With r2SCAN, we obtain for a (001) slab of HfRh₄Zn₂Si (P4/mmm) (outermost layer half a layer of ZnSi, subsurface 2 Rh) an outer atoms move out from slab middle (Zn) of -0.04 Å and an outer atoms move out from slab middle (Si) of -0.62 Å. With r2SCAN, we obtain for a (101̄0) slab of Eckstrom–Adcock carbide (Fe₇C₃) (P6₃mc) (outermost layer Fe, subsurface 2 Fe) an outer atoms move out from slab middle (Fe) of -0.08 Å. Calculations on the (101) surface of ScTaGe (P4/nmm) (ending in Ge over Ta) with r2SCAN yield an outer atoms move out from slab middle (Ge) of -0.09 Å. With r2SCAN+rVV10, we obtain for the (100) surface of AgGeSeS2 (C2/m) (ending in S over S and Ag) an outer atoms move out from slab middle (S) of 0.06 Å.